ScNi$_4$Si (space group Cmmm, #65), H interstitial by r²SCAN → binding energy of a single interstitial H atom 0.11 eV, effective volume of one added hydrogen atom 2.7 Å³, net spin moment change of the simulation cell after inserting one hydrogen atom 0.00 μB
La3GdNi4 (space group P3m1), interstitial H by r²SCAN → binding energy of a single interstitial H atom 0.98 eV, effective volume of one added hydrogen atom 1.5 Å³, net spin moment change of the simulation cell after inserting one hydrogen atom 0.46 μB
Ti$_2$TaAl$_9$ (space group I4/mmm, #139), H interstitial by r²SCAN (remark: in a cell of 24 atoms) → binding energy of a single interstitial H atom -0.25 eV, effective volume of one added hydrogen atom 1.7 Å³